DFT results

- SeS2 [#5]: r²SCAN+rVV10 elastic constant C46 6.6 GPa
- YTiSbO6 [#149]: r2SCAN volume per atom 12.5 Å^3/atom